Computed values

Fe$_{5}$NiIr$_{5}$Ga [P1, triclinic] | PET-OMat-S (machine-learned potential) (remark: not the ground state) | unit cell volume 150.3 Å³ | number of formula units Z 1
ordered Co$_{2}$Si$_{0.5}$Ge$_{0.5}$ [Pmn2$_{1}$, orthorhombic] | PET-OMat-S (machine-learned potential) | unit cell volume (12 atoms) 133.5 Å³ | volume per atom 11.13 Å³
RbNa$_{3}$HF$_{3}$ [Pm$\bar{3}$m, cubic] | r²SCAN | unit cell volume 131.8 Å³ | number of formula units Z 1
In7P2As5 [R3m] | GFN1-xTB (tight binding) | unit cell volume (hexagonal axes, 42 atoms) 1159 Å³ | volume per atom 27.60 Å³